## ZrTaMo2 (space group Fm-3m, cubic)
DFT (PBEsol) results
density of states within about 0.2 eV of the Fermi energy: 1.118 states/eV per atom
Fermi velocity averaged over the Fermi surface: 5.313 10⁵ m/s
Hill-averaged shear modulus GH: 47.23 GPa
VRH-averaged elastic modulus E: 131.4 GPa
C11: 303.1 GPa
C12: 149.5 GPa

## TiMo5AlAg (space group Pmm2, orthorhombic)
r2SCAN meta-GGA results
density of states within about 0.2 eV of the Fermi energy: 0.906 states/eV per atom

## HfZr4 (space group Immm, orthorhombic), +1% isotropic strain within the (010) plane
r2SCAN+SOC results
density of states within about 0.2 eV of the Fermi energy: 0.823 states/eV per atom
strain-induced change in total energy: 3.035 meV per atom
mean biaxial stress (tension positive): 1.995 GPa

## TiMoGe (space group Pmmn)
DFT (PBEsol) results
density of states within about 0.2 eV of the Fermi energy: 0.624 states/eV per atom
Hill-averaged shear modulus GH: 78.70 GPa
VRH-averaged elastic modulus E: 206.3 GPa
direction-averaged Drude plasma frequency: 3.075 eV
mean ρ0 × λ over crystal directions: 16.76 10⁻¹⁶ Ω m²
Poisson's ratio (Voigt–Reuss–Hill average): 0.311

## NpOSe (space group P4/nmm, tetragonal)
HSE06 hybrid DFT results
remark: doubtful
density of states within about 0.2 eV of the Fermi energy: 0.556 states/eV per atom
spin polarization near the Fermi level: 97.69 %

## Ti3Ga (space group Pmmn, orthorhombic), (0 0 1)-oriented surface, t_film = 10.2 Å
HISS results
density of states within about 0.2 eV of the Fermi energy: 0.553 states/eV per atom

## InTe2 (space group P-3m1)
HSE06 hybrid DFT results
density of states within about 0.2 eV of the Fermi energy: 0.479 states/eV per atom
Fermi velocity averaged over the Fermi surface: 8.769 10⁵ m/s
Hill-averaged shear modulus GH: 13.10 GPa
VRH-averaged elastic modulus E: 36.15 GPa
C11: 79.38 GPa
C12: 37.65 GPa

## GaAl3N3As (space group Cm, monoclinic), at 2 gigapascals
DFT-LDA results
density of states within about 0.2 eV of the Fermi energy: 0.091 states/eV per atom